Calculated properties

Calculations on Sc₅TiIn₆ (No. 71) with r2SCAN meta-GGA yield a Sc 3d PDOS per atom integrated over occupied states of 1.9, a band center ε_3d − E_F of occupied Sc states of -1.49 eV, a Ti 3d PDOS per atom integrated over occupied states of 2.9, a band center ε_3d − E_F of occupied Ti states of -1.33 eV, an In 5s PDOS per atom integrated over occupied states of 1.1 and a band center ε_5s − E_F of occupied In states of -5.98 eV.
With r2SCAN meta-GGA, we obtain for LiTm₃In₄ (No. 123) an atomic volume of 23.6 Å³/atom.
Calculations on a random alloy of Zn0.625Mg0.375TiO3 (R-3) with r2SCAN meta-GGA yield a formation energy per atom of -2.88 eV atom⁻¹.
With r2SCAN meta-GGA, we obtain for Rh2HfGa (I4/mmm) an ε_2 at 3 eV excluding the intraband (Drude) term of 16 and an ε_2 at 5 eV excluding the intraband (Drude) term of 14.